{"formula": "CuInHfS4", "sg": "Imma", "case": "Cu on In's site", "xc": "r2SCAN with HSE06 band edges", "unpaired electrons (charge 0)": 0.00, "unpaired electrons (charge -1)": 1, "unpaired electrons (charge -2)": 0.00}
{"formula": "Sr₂ZrO₄", "sg": "Pbam, #55", "case": "Zr self-interstitial", "xc": "r2SCAN with HSE06 band edges", "remark": "further charges may be stable", "unpaired electrons (charge +4)": 0.00, "unpaired electrons (charge +3)": 1, "unpaired electrons (charge +2)": 0.00, "unpaired electrons (charge +1)": 1, "unpaired electrons (charge 0)": 2}
{"formula": "KLi₄NbO₅", "sg": "P-1, #2", "case": "O self-interstitial", "xc": "r2SCAN with HSE06 band edges", "unpaired electrons (charge +2)": 0.00, "unpaired electrons (charge +1)": 1, "unpaired electrons (charge 0)": 0.00, "unpaired electrons (charge -1)": 1, "unpaired electrons (charge -2)": 0.00}
{"formula": "La₃CuGeSe₇", "sg": "P6₃, #173", "case": "Ge-on-La antisite", "xc": "r2SCAN+rVV10 with HSE06 band edges", "remark": "further charges may be stable", "unpaired electrons (charge 0)": 1, "unpaired electrons (charge -1)": 0.00}
{"formula": "Y2MgSe4", "sg": "Fd-3m", "case": "interstitial Y", "xc": "r2SCAN+rVV10 with HSE06 band edges", "remark": "further charges may be stable", "unpaired electrons (charge +3)": 0.00, "unpaired electrons (charge +2)": 1}
{"formula": "Ca₃Ge₄", "sg": "P6₃/m, #176", "case": "Ga replacing Ge, Wyckoff site 6h, x = 0.37, y = 0.06, z = 0.25", "xc": "r2SCAN with HSE06 band edges", "unpaired electrons (charge 0)": 1, "unpaired electrons (charge -1)": 0.00}
{"formula": "Sr₃Al₂As₄", "sg": "C2/c, #15", "case": "vacancy on the Sr sublattice, site (0.12, 0.37, 0.54), multiplicity 8, Wyckoff letter f", "xc": "r2SCAN+rVV10 with HSE06 band edges", "remark": "further charges may be stable", "unpaired electrons (charge -1)": 1, "unpaired electrons (charge -2)": 0.00}
{"formula": "BiAl₂Se₄", "sg": "P4/nnc, #126", "case": "Br replacing Se", "xc": "r2SCAN+rVV10 with HSE06 band edges", "unpaired electrons (charge +1)": 0.00, "unpaired electrons (charge 0)": 1, "unpaired electrons (charge -1)": 0.00}